crystal	space group	functional	cell volume [Å³]	number of formula units Z
CeMnIrO6	P-31c	r²SCAN+U	220.5	2